Calculated properties

| crystal | space group | method | formation energy [eV per atom] |
|---|---|---|---|
| trigonal Ta3Mn5Co3Zn | P3m1, no. 156 | SevenNet-l3i5 (machine-learned potential) | -0.20 |
| monoclinic CoGa2TeO6 | C2/c, no. 15 | r2SCAN+U | -1.67 |